Calculated properties

With r2SCAN, we obtain for KNa$_2$HgF$_8$ in P2/m, monoclinic a unit-cell volume (12 atoms) of 187.4 Å³. With MS-B86bl, we obtain for AuCu$_2$AsSe$_4$ in P$\bar{4}$2m, tetragonal a unit-cell volume (Z = 1) of 165.0 Å³. Calculations on MnReIr$_{10}$ in C2/m, monoclinic with PBEsol (remark: doubtful: it relaxed to a cell whose proportions differ from the given one's by over 8%) yield a unit-cell volume (Z = 2) of 333.1 Å³. With PBEsol, we obtain for body-centered tetragonal In a unit-cell volume of 51.58 Å³, a number of atoms in the cell of 2 and a volume per atom of 25.79 Å³. Calculations on AuGe$_2$BO$_6$ in P1, triclinic with r2SCAN yield a unit-cell volume of 913.6 Å³ and a number of atoms in the cell of 80. With HSE06, we obtain for Li$_5$AgO$_4$ in C2/m, monoclinic a unit-cell volume (20 atoms) of 201.3 Å³. With rVV10, we obtain for BaO$_4$Br$_2$ in Ccce, orthorhombic a unit-cell volume of 532.9 Å³ and a number of formula units Z of 4. With r2SCAN+rVV10, we obtain for BeCl$_2$·4H$_2$O in P2$_1$/c, monoclinic a unit-cell volume of 639.0 Å³, a number of formula units Z of 4 and a volume per atom of 10.65 Å³. Calculations on chalcopyrite ZnSnAs$_2$ with LDA yield a unit-cell volume of 388.6 Å³ and a number of formula units Z of 4. Calculations on W$_2$RhAl$_5$ in P4/mmm, tetragonal with PBEsol yield a unit-cell volume of 118.0 Å³ and a number of formula units Z of 1. With PBEsol, we obtain for VZrTiN$_3$ in P3m1, trigonal a unit-cell volume of 59.04 Å³ and a number of atoms in the cell of 6. With r2SCAN+D3(BJ), we obtain for BeCu2GeTe3Se in P1 a unit-cell volume of 190.1 Å³, a number of formula units Z of 1 and a volume per atom of 23.76 Å³. With PBEsol, we obtain for La8Se3O in Cm a unit-cell volume (Z = 2) of 746.3 Å³. Calculations on Ti$_2$NbN$_3$ in Immm, orthorhombic with optB88-vdW yield a unit-cell volume (12 atoms) of 121.1 Å³. With r2SCAN, we obtain for Er$_4$(Te$_4$O$_{10}$)(SO$_4$)$_4$ in P$\bar{1}$, triclinic a unit-cell volume of 562.4 Å³ and a number of formula units Z of 1. With r2SCAN, we obtain for Ag$_8$In$_3$ in C2/m, monoclinic a unit-cell volume of 406.6 Å³ and a number of atoms in the cell of 22.